Simulation summary

Compound & Space group & Method & Result \\
\hline
Mg$_{4}$In$_{4}$Sn & I4/mmm & r2SCAN meta-GGA & unscreened Drude plasma frequency ħω_p 7.62 eV; smallest eigenvalue of the unscreened plasma frequency tensor 7.16 eV; lowest volume plasmon energy E$_{p}$ 11.70 eV; quasi-static Q$_{LSPR}$ (−ε$_{1}$/ε$_{2}$) at 633 nm 1.3; solar absorptance of an opaque sample 15 %; visible light transmittance of a 10 nm film 12 % \\
Hf$_{2}$Ta$_{3}$Ir & P6$_{3}$/mmc & r2SCAN meta-GGA & unscreened Drude plasma frequency ħω_p 3.41 eV; lowest volume plasmon energy E$_{p}$ 20.07 eV; quasi-static Q$_{LSPR}$ (−ε$_{1}$/ε$_{2}$) at 633 nm 0.04; solar absorptance of an opaque sample 40 %; visible light transmittance of a 10 nm film 17 %; spectral extent of optical hyperbolicity 0.00 eV \\
ScIrPtAl & F$\bar{4}$3m & r2SCAN meta-GGA & unscreened Drude plasma frequency ħω_p 5.84 eV; lowest volume plasmon energy E$_{p}$ 17.62 eV; quasi-static Q$_{LSPR}$ (−ε$_{1}$/ε$_{2}$) at 633 nm 0.37; solar absorptance of an opaque sample 42 %; visible light transmittance of a 10 nm film 43 %; average interband ε₂ between 800 and 2500 nm 26 \\
Hf$_{3}$Pd & Cmcm & r2SCAN meta-GGA & unscreened Drude plasma frequency ħω_p 2.50 eV; smallest eigenvalue of the unscreened plasma frequency tensor 2.05 eV; lowest volume plasmon energy E$_{p}$ 14.89 eV; quasi-static Q$_{LSPR}$ (−ε$_{1}$/ε$_{2}$) at 633 nm 0.03; solar absorptance of an opaque sample 41 %; visible light transmittance of a 10 nm film 19 % \\
BaAg$_{6}$Bi$_{2}$ & P4/mmm & r²SCAN+rVV10 & unscreened Drude plasma frequency ħω_p 4.54 eV; smallest eigenvalue of the unscreened plasma frequency tensor 4.41 eV; lowest volume plasmon energy E$_{p}$ 9.32 eV; quasi-static Q$_{LSPR}$ (−ε$_{1}$/ε$_{2}$) at 633 nm 0.19; solar absorptance of an opaque sample 44 % \\
Nb$_{2}$RhCu & P4/mmm & r2SCAN meta-GGA & unscreened Drude plasma frequency ħω_p 6.33 eV; lowest volume plasmon energy E$_{p}$ 14.36 eV; quasi-static Q$_{LSPR}$ (−ε$_{1}$/ε$_{2}$) at 633 nm 0.74; solar absorptance of an opaque sample 31 %; visible light transmittance of a 10 nm film 22 %; spectral extent of optical hyperbolicity 0.00 eV \\
Sc$_{3}$RhIn$_{3}$Sn$_{2}$ & P$\bar{6}$2m & r2SCAN meta-GGA & unscreened Drude plasma frequency ħω_p 2.88 eV; smallest eigenvalue of the unscreened plasma frequency tensor 2.82 eV; lowest volume plasmon energy E$_{p}$ 13.53 eV; solar absorptance of an opaque sample 49 %; visible light transmittance of a 10 nm film 20 %; spectral extent of optical hyperbolicity 0.00 eV \\
Ca$_{2}$Ag$_{5}$Zn$_{2}$Al & P4/mbm & r2SCAN meta-GGA & unscreened Drude plasma frequency ħω_p 5.26 eV; smallest eigenvalue of the unscreened plasma frequency tensor 4.08 eV; lowest volume plasmon energy E$_{p}$ 9.26 eV; quasi-static Q$_{LSPR}$ (−ε$_{1}$/ε$_{2}$) at 633 nm 2.1; solar absorptance of an opaque sample 18 %; visible light transmittance of a 10 nm film 40 % \\
YAu$_{2}$Zn$_{9}$ & I4$_{1}$/amd & r2SCAN meta-GGA & unscreened Drude plasma frequency ħω_p 4.22 eV; smallest eigenvalue of the unscreened plasma frequency tensor 3.68 eV; lowest volume plasmon energy E$_{p}$ 12.37 eV; quasi-static Q$_{LSPR}$ (−ε$_{1}$/ε$_{2}$) at 633 nm 0.26; solar absorptance of an opaque sample 34 %; visible light transmittance of a 10 nm film 16 % \\
Y$_{5}$Cu$_{2}$Sb & I4/mcm & r2SCAN meta-GGA & unscreened Drude plasma frequency ħω_p 2.15 eV; smallest eigenvalue of the unscreened plasma frequency tensor 2.03 eV; lowest volume plasmon energy E$_{p}$ 13.26 eV; quasi-static Q$_{LSPR}$ (−ε$_{1}$/ε$_{2}$) at 633 nm 0.39; solar absorptance of an opaque sample 45 %; visible light transmittance of a 10 nm film 44 % \\
SrYAg$_{2}$ & P4/mmm & r2SCAN meta-GGA & unscreened Drude plasma frequency ħω_p 4.77 eV; smallest eigenvalue of the unscreened plasma frequency tensor 4.33 eV; lowest volume plasmon energy E$_{p}$ 10.83 eV; quasi-static Q$_{LSPR}$ (−ε$_{1}$/ε$_{2}$) at 633 nm 0.28; solar absorptance of an opaque sample 40 %; visible light transmittance of a 10 nm film 51 % \\
NiAu & P4/nmm & r2SCAN meta-GGA & unscreened Drude plasma frequency ħω_p 5.08 eV; smallest eigenvalue of the unscreened plasma frequency tensor 4.99 eV; quasi-static Q$_{LSPR}$ (−ε$_{1}$/ε$_{2}$) at 633 nm 0.98; solar absorptance of an opaque sample 28 %; visible light transmittance of a 10 nm film 29 %; spectral extent of optical hyperbolicity 0.00 eV \\
Sc$_{3}$MgC$_{4}$ & Immm & r2SCAN meta-GGA & unscreened Drude plasma frequency ħω_p 2.97 eV; smallest eigenvalue of the unscreened plasma frequency tensor 2.31 eV; lowest volume plasmon energy E$_{p}$ 12.33 eV; solar absorptance of an opaque sample 53 %; visible light transmittance of a 10 nm film 39 %; spectral extent of optical hyperbolicity 0.00 eV \\
Bi$_{2}$SbTe & R$\bar{3}$m & r²SCAN+rVV10 & unscreened Drude plasma frequency ħω_p 8.48 eV; smallest eigenvalue of the unscreened plasma frequency tensor 8.33 eV; lowest volume plasmon energy E$_{p}$ 5.43 eV; quasi-static Q$_{LSPR}$ (−ε$_{1}$/ε$_{2}$) at 633 nm 2.4; solar absorptance of an opaque sample 12 %; visible light transmittance of a 10 nm film 19 % \\
HfAlSi & Cmcm & r2SCAN meta-GGA & unscreened Drude plasma frequency ħω_p 4.93 eV; smallest eigenvalue of the unscreened plasma frequency tensor 4.43 eV; lowest volume plasmon energy E$_{p}$ 18.14 eV; solar absorptance of an opaque sample 42 %; visible light transmittance of a 10 nm film 18 %; spectral extent of optical hyperbolicity 0.00 eV \\
Sr$_{2}$PdCu$_{4}$Si$_{3}$ & P$\bar{4}$m2 & r2SCAN meta-GGA & unscreened Drude plasma frequency ħω_p 4.74 eV; smallest eigenvalue of the unscreened plasma frequency tensor 2.88 eV; lowest volume plasmon energy E$_{p}$ 13.76 eV; quasi-static Q$_{LSPR}$ (−ε$_{1}$/ε$_{2}$) at 633 nm 0.49; solar absorptance of an opaque sample 38 %; visible light transmittance of a 10 nm film 39 % \\
Zr$_{3}$Ni$_{2}$CuAl$_{3}$ & P$\bar{6}$2m & r2SCAN meta-GGA & unscreened Drude plasma frequency ħω_p 2.74 eV; smallest eigenvalue of the unscreened plasma frequency tensor 1.45 eV; lowest volume plasmon energy E$_{p}$ 16.07 eV; solar absorptance of an opaque sample 41 %; visible light transmittance of a 10 nm film 16 %; spectral extent of optical hyperbolicity 0.16 eV \\
La$_{6}$P$_{3}$OS$_{2}$ & C2/m & r²SCAN+rVV10 & unscreened Drude plasma frequency ħω_p 3.68 eV; smallest eigenvalue of the unscreened plasma frequency tensor 3.36 eV; lowest volume plasmon energy E$_{p}$ 1.59 eV; energy width of the transparent range above the plasmon 0.48 eV; solar absorptance of an opaque sample 56 %; visible light transmittance of a 10 nm film 70 % \\
CoP & Cmc2$_{1}$ & r2SCAN meta-GGA & unscreened Drude plasma frequency ħω_p 1.66 eV; smallest eigenvalue of the unscreened plasma frequency tensor 1.28 eV; lowest volume plasmon energy E$_{p}$ 22.36 eV; solar absorptance of an opaque sample 49 %; visible light transmittance of a 10 nm film 21 %; spectral extent of optical hyperbolicity 0.00 eV \\
Sr3Pt4Sn4 & I-43m & r2SCAN meta-GGA & unscreened Drude plasma frequency ħω_p 3.23 eV; lowest volume plasmon energy E$_{p}$ 10.60 eV; quasi-static Q$_{LSPR}$ (−ε$_{1}$/ε$_{2}$) at 633 nm 0.56; solar absorptance of an opaque sample 39 %; visible light transmittance of a 10 nm film 34 %; average interband ε₂ between 800 and 2500 nm 40 \\
Hf$_{2}$TiAl & Pmma & r2SCAN meta-GGA & unscreened Drude plasma frequency ħω_p 3.02 eV; smallest eigenvalue of the unscreened plasma frequency tensor 2.04 eV; lowest volume plasmon energy E$_{p}$ 16.91 eV; quasi-static Q$_{LSPR}$ (−ε$_{1}$/ε$_{2}$) at 633 nm 0.12; solar absorptance of an opaque sample 41 %; visible light transmittance of a 10 nm film 22 % \\
VWMo$_{2}$ & Fm$\bar{3}$m & r2SCAN meta-GGA & unscreened Drude plasma frequency ħω_p 7.45 eV; lowest volume plasmon energy E$_{p}$ 10.86 eV; quasi-static Q$_{LSPR}$ (−ε$_{1}$/ε$_{2}$) at 633 nm 0.04; solar absorptance of an opaque sample 35 %; visible light transmittance of a 10 nm film 17 %; average interband ε₂ between 800 and 2500 nm 32 \\
Y$_{6}$Al$_{2}$CN & Fm$\bar{3}$m & r2SCAN meta-GGA & unscreened Drude plasma frequency ħω_p 2.41 eV; lowest volume plasmon energy E$_{p}$ 0.52 eV; interband transition threshold 0.71 eV; energy width of the transparent range above the plasmon 0.20 eV; solar absorptance of an opaque sample 53 %; visible light transmittance of a 10 nm film 22 % \\
TiMo$_{2}$Si$_{6}$ & C222 & r2SCAN meta-GGA & unscreened Drude plasma frequency ħω_p 2.14 eV; smallest eigenvalue of the unscreened plasma frequency tensor 1.78 eV; lowest volume plasmon energy E$_{p}$ 21.40 eV; solar absorptance of an opaque sample 51 %; visible light transmittance of a 10 nm film 18 %; spectral extent of optical hyperbolicity 0.00 eV \\
Ca4MgPd3 & I4/mcm & r2SCAN meta-GGA & unscreened Drude plasma frequency ħω_p 2.95 eV; lowest volume plasmon energy E$_{p}$ 7.38 eV; quasi-static Q$_{LSPR}$ (−ε$_{1}$/ε$_{2}$) at 633 nm 0.86; solar absorptance of an opaque sample 36 %; visible light transmittance of a 10 nm film 45 %; spectral extent of optical hyperbolicity 0.00 eV \\
Mg$_{3}$RhPt$_{2}$In$_{3}$ & P$\bar{6}$2m & r2SCAN meta-GGA & unscreened Drude plasma frequency ħω_p 4.81 eV; smallest eigenvalue of the unscreened plasma frequency tensor 4.10 eV; lowest volume plasmon energy E$_{p}$ 12.82 eV; quasi-static Q$_{LSPR}$ (−ε$_{1}$/ε$_{2}$) at 633 nm 0.90; solar absorptance of an opaque sample 31 %; visible light transmittance of a 10 nm film 30 % \\
Y$_{4}$SbTeSe$_{2}$ & P2/m & r²SCAN+rVV10 & unscreened Drude plasma frequency ħω_p 3.71 eV; smallest eigenvalue of the unscreened plasma frequency tensor 3.29 eV; lowest volume plasmon energy E$_{p}$ 15.82 eV; solar absorptance of an opaque sample 52 %; visible light transmittance of a 10 nm film 61 %; spectral extent of optical hyperbolicity 0.14 eV \\
V$_{12}$GaAs$_{3}$ & Pmmm & r2SCAN meta-GGA & unscreened Drude plasma frequency ħω_p 2.70 eV; smallest eigenvalue of the unscreened plasma frequency tensor 2.59 eV; lowest volume plasmon energy E$_{p}$ 20.94 eV; solar absorptance of an opaque sample 38 %; visible light transmittance of a 10 nm film 13 %; spectral extent of optical hyperbolicity 0.00 eV \\
Sc2AgAu2Zn3 & P-4m2 & r2SCAN meta-GGA & unscreened Drude plasma frequency ħω_p 4.95 eV; smallest eigenvalue of the unscreened plasma frequency tensor 4.80 eV; lowest volume plasmon energy E$_{p}$ 12.53 eV; quasi-static Q$_{LSPR}$ (−ε$_{1}$/ε$_{2}$) at 633 nm 0.88; solar absorptance of an opaque sample 37 %; visible light transmittance of a 10 nm film 42 % \\
ZrAt$_{2}$Cl & Cmcm & r²SCAN+rVV10 & unscreened Drude plasma frequency ħω_p 2.25 eV; smallest eigenvalue of the unscreened plasma frequency tensor 0.56 eV; lowest volume plasmon energy E$_{p}$ 1.60 eV; interband transition threshold 0.34 eV; energy width of the transparent range above the plasmon 1.17 eV; solar absorptance of an opaque sample 73 % \\
LaMgGa$_{4}$ & P6/mmm & r2SCAN meta-GGA & unscreened Drude plasma frequency ħω_p 4.77 eV; smallest eigenvalue of the unscreened plasma frequency tensor 2.80 eV; lowest volume plasmon energy E$_{p}$ 13.32 eV; quasi-static Q$_{LSPR}$ (−ε$_{1}$/ε$_{2}$) at 633 nm 0.61; solar absorptance of an opaque sample 30 %; visible light transmittance of a 10 nm film 22 % \\
SrMg$_{2}$InSi & I4mm & r2SCAN meta-GGA & unscreened Drude plasma frequency ħω_p 4.09 eV; smallest eigenvalue of the unscreened plasma frequency tensor 2.53 eV; lowest volume plasmon energy E$_{p}$ 11.93 eV; solar absorptance of an opaque sample 48 %; visible light transmittance of a 10 nm film 24 %; spectral extent of optical hyperbolicity 0.51 eV \\